Simulation summary

Task: estimate the r²SCAN result for H₂PSU₂ (P3̄m1).
Answer: electron occupation of the 6d subshell per uranium atom 2.4, electron occupation of the 5f subshell per uranium atom 3.0, centre of gravity of the occupied U 5f states with respect to the Fermi energy -0.91 eV, electron occupation of the 3p subshell per phosphorus atom 3.5, centre of gravity of the occupied P 3p states with respect to the Fermi energy -2.73 eV and electron occupation of the 1s subshell per hydrogen atom 1.0